Calculations on Mg2SnGeS6 in R3 with hybrid DFT (HSE06) yield a calculated E_gap of 2.08 eV. With hybrid DFT (HSE06), we obtain for Os3As2 in P-3m1, No. 164 (shear strain of +3% between the [0001] and [11-20] directions) a calculated E_gap of 0.00 eV.